Simulation summary

DFT (r2SCAN) gives Sr$_4$Y$_4$P$_2$Se$_{14}$ in P$\bar{1}$, triclinic a magnetization M of 0.00 Bohr magnetons per atom.
DFT (r2SCAN) predicts that magnesium molybdate (MgMoO$_4$) in P$\bar{1}$, triclinic has a magnetization M of 0.00 Bohr magnetons per atom.
rSCAN gives Pt$_2$Ni$_2$Rh in C2/m, monoclinic a magnetization M of 0.68 Bohr magnetons per atom.
r2SCAN+rVV10 predicts that K$_2$RbOCl in P4/mbm, tetragonal has a magnetization M of 0.00 Bohr magnetons per atom.
r2SCAN+U gives KAlVF6 in Imma a magnetization M of 0.00 Bohr magnetons per atom.
HSE06+D3 gives HgSb$_2$ in R$\bar{3}$m, rhombohedral a magnetization M of 0.00 Bohr magnetons per atom.
DFT (r2SCAN) gives Nb$_2$Ba$_3$O$_7$ in I4/mmm, tetragonal a magnetization M of 0.00 Bohr magnetons per atom.
r2SCAN+rVV10 gives Cs3Ce2YS6 in C2/m a magnetization M of 0.17 Bohr magnetons per atom.
DFT (r2SCAN) gives Sn$_3$Sr$_2$Li$_2$ in Cmcm, orthorhombic a magnetization M of 0.00 Bohr magnetons per atom.
DFT (r2SCAN) gives LuFe2B2 in I4/mmm a magnetization M of 0.66 Bohr magnetons per atom.
DFT (r2SCAN) gives Ga$_2$Ti$_6$H in P$\bar{3}$m1, trigonal a magnetization M of 0.00 Bohr magnetons per atom.
HSEsol predicts that cubic Heusler GaMnNi$_2$ has a magnetization M of 1.50 Bohr magnetons per atom. In the lab, it shows a saturation moment per atom of 1.04 μB (L21, spontaneous magnetisation at 4.2 or 5 K).
DFT (r2SCAN) gives PtRhNi in I4mm, tetragonal a magnetization M of 0.76 Bohr magnetons per atom.
hybrid DFT (HSE06) gives Cs3CoFe3O8 in P3m1 a magnetization M of 0.00 Bohr magnetons per atom.
r2SCAN+rVV10 predicts that Fe$_4$Cs$_7$S$_8$ in Cc, monoclinic has a magnetization M of 0.37 Bohr magnetons per atom.
DFT (r2SCAN) gives Cs2Zr(BO3)2 in R-3m a magnetization M of 0.00 Bohr magnetons per atom.